Calculations on Cs2F6Ge [No. 225] (temperature: 300, mass of: Cs, mass: 300.0) with Boltzmann equation in r2SCAN, with Cs's mass set to 300 yield a r²SCAN BTE mode-averaged phonon linewidth normalized by frequency at 300 K with mass substitution on one element of 18.7 %.